Calculated properties

Compound	Space group	Case	Theory	Remark	Result
Fe2TiSi	Fm-3m	Ga on Si's site, in the growth that favours it most	r2SCAN with HSE06 band edges	-	defect formation energy at mid-gap -0.03 eV
ZnGa₂GeN₄	Pmn2₁	temperature: 300	Boltzmann equation in PET-MAD, on a structure that the potential relaxed and DFT didn't	-	directionally averaged lattice contribution to the thermal conductivity at 300 K (MLFF + BTE) 93.39 W m-1 K-1; largest eigenvalue of the κl tensor at 300 K (MLIP + BTE) 95.21 W m-1 K-1; lattice thermal conductivity along the least conductive direction at 300 K (BTE, machine-learned potential) 92.37 W m-1 K-1; ratio of largest to smallest principal lattice thermal conductivity at 300 K from the phonon Boltzmann equation with a machine-learnt potential 1.03; directionally averaged lattice thermal conductivity κL of the isotopically pure crystal at 300 K from the phonon BTE with an ML potential 102.20 W m-1 K-1; mean frequency-normalised phonon linewidth at 300 K from MLIP-based Boltzmann transport 0.46 %
ScAgGa₄	Immm	-	DFT (r2SCAN)	-	N_3d(EF) of Sc in states/(eV·Sc atom) 0.71; N_4d(EF) of Ag in states/(eV·Ag atom) 0.058; N_4s(EF) of Ga in states/(eV·Ga atom) 0.044; N_4p(EF) of Ga in states/(eV·Ga atom) 0.22
V₂FeB₂	P4/mbm	-	DFT (r2SCAN)	-	elastic stiffness C11 508 GPa; elastic stiffness C12 96.2 GPa; elastic stiffness C13 181 GPa; elastic stiffness C33 428 GPa; elastic stiffness C44 249 GPa; elastic stiffness C66 217 GPa
LiIn₃As₂Se₂	P4̄m2	-	r2SCAN+rVV10	-	ΔE_hull 6 meV atom⁻¹; cohesive energy of the solid 3.32 eV atom⁻¹; calculated density 5.08 g/cm^3
SrV₁₁As₈O₃₅	P4	-	r2SCAN+U	the magnetic order is undecided	maximum local magnetic moment 0.71 Bohr magnetons; magnetization 0.02 T; energetic preference for ferromagnetism over the lowest-lying alternative ordering -6 meV per magnetic atom
Hf2Cu3Au	P4mm	-	DFT (r2SCAN)	-	reflectance at 450 nm 48 %; reflectance at 550 nm 52 %; reflectance at 633 nm 51 %; reflectance at 650 nm 50 %
Rh₂VTe₆	C2/m	-	r2SCAN+rVV10	-	nearest-neighbour Rh–Te distance 2.63 Å; nearest-neighbour V–Te distance 2.70 Å